Simulation summary

We ran DFT-r2SCAN on Cr3IrS6 in R-3 and found that its largest site-resolved magnetic moment is 2.66 μ_B, its μ_0M_s is 0.20 T and its energy gain of the FM state over the most stable alternative spin configuration is -26 meV per magnetic atom.

When amorphous Al-Hf-O (cation ratio Al:Hf = 74:26) is calculated with r2SCAN+rVV10 (remark: a learned potential made the glass), the harmonic phonon specific heat at 100 K is 0.156 J/g·K, the harmonic phonon specific heat at 150 K is 0.259 J/g·K, the harmonic phonon specific heat at 200 K is 0.349 J/g·K, the harmonic phonon specific heat at 250 K is 0.422 J/g·K, the harmonic phonon specific heat at room temperature is 0.479 J/g·K and the harmonic phonon specific heat at 400 K is 0.556 J/g·K.